First-principles data

We ran r²SCAN+rVV10 on CsPdTe2 (space group C2/m) and found that its volume of the unit cell is 1162 Å³, its number of formula units Z is 8 and its volume per atom is 36.30 Å³.
When In2AlSb3 (space group P3m1) is calculated with DFT-LDA, the unit-cell volume (6 atoms) is 189.3 Å³.
We ran GFN1-xTB (tight binding) on Al6SbPAs4 (space group Cm) and found that its volume of the conventional unit cell (24 atoms) is 529.7 Å³.
When HfS2 (space group P63/mmc) is calculated with DFT-LDA, the volume of the conventional unit cell is 122.9 Å³ and the number of atoms in the cell is 6.
We ran r2SCAN meta-GGA on Cu2NiInS4 (space group I-42m) and found that its cell volume V is 304.3 Å³ and its number of atoms in the cell is 16.
We ran r²SCAN+U on Ca2TaMoO6 (space group P2_1/m) and found that its conventional cell volume is 245.2 Å³, its number of atoms in the cell is 20 and its volume per atom is 12.26 Å³.
When Fr8Pd4Sb3As (space group Imm2) is calculated with r2SCAN meta-GGA, the unit cell volume (32 atoms) is 1365 Å³ and the volume per atom is 42.65 Å³.
We ran DFT (PBE) on half-Heusler TaFeSb (space group F-43m) and found that its unit cell volume is 211.1 Å³ and its number of formula units Z is 4.
When Nb4GaC3 (space group P6_3/mmc) is calculated with r2SCAN meta-GGA, the unit cell volume is 206.1 Å³ and the number of atoms in the cell is 16.
When LaPt2Zn (space group P63/mmc) is calculated with MACE-MPA-0 (machine-learned potential), the volume of the conventional unit cell (Z = 6) is 464.4 Å³ and the volume per atom is 19.35 Å³.
When PtNiGeSi (space group P2_1) is calculated with DFT (PBE), the conventional cell volume (Z = 2) is 115.4 Å³.
When rock-salt VN (space group Fm-3m) is calculated with CHGNet 0.3.0 (machine-learned potential), the unit cell volume (Z = 4) is 70.27 Å³.